Calculated properties

Crystal  Space group  Method  Visible light transmittance of a 10 nm film [%]  Width of the hyperbolic region [eV]  Average interband ε₂ between 800 and 2500 nm
rhombohedral SrCa$_2$LaAu$_4$  R$\bar{3}$m, no. 166  r2SCAN meta-GGA  64  0.00  24
tetragonal La$_3$Mg$_2$Ag  P4/mmm, no. 123  r2SCAN meta-GGA  30  0.00  34
monoclinic La$_6$Si$_2$BiTe$_3$  C2/m, no. 12  r²SCAN+rVV10  44  0.00  5.2
CsNaN4  I41/amd  r2SCAN meta-GGA  99  0.55  7.3
hexagonal Ca$_2$Au$_3$Bi  P6/mmm, no. 191  r2SCAN meta-GGA  44  0.00  20
orthorhombic Sr$_3$Ga$_2$Si$_2$  Immm, no. 71  r2SCAN meta-GGA  29  0.48  7.8
orthorhombic Mg$_2$PdBi$_2$  Ibam, no. 72  r2SCAN meta-GGA  49  0.00  29